Computed values

Formula & Symmetry & Case & Theory & Result \\
\hline
Li$_8$Bi$_2$PdO$_{10}$ & C2/m & - & r²SCAN & Li rms displacement from equilibrium along a, ⟨u_a²⟩^(1/2), at 298 K 0.129 Å; root-mean-square displacement of lithium atoms along b at 298 K 0.118 Å; Li c-axis RMS displacement at 298 K 0.122 Å; Bi rms displacement from equilibrium along a, ⟨u_a²⟩^(1/2), at 298 K 0.064 Å; root-mean-square displacement of bismuth atoms along b at 298 K 0.058 Å; Bi c-axis RMS displacement at 298 K 0.063 Å \\
LiNa$_2$AgI$_4$ & I$\bar{4}$2m & - & r²SCAN & CBM effective mass 0.35 m_0 \\
BaCaZnTe$_3$ & Cmcm & - & r2SCAN+rVV10 & convex hull distance ΔE$_{hull}$ 18 meV/atom; E$_{coh}$ 3.78 eV atom⁻¹; mass per unit volume 5.27 g cm⁻³; E$_{form}$ (SOC) -1.499 eV atom⁻¹ \\
Pt$_2$BiTe$_3$ & P$\bar{3}$m1 & Sn atom occupying a Bi lattice site (SnBi), sublattice concentration 1/6 & r²SCAN & substitutional energy -0.1 eV \\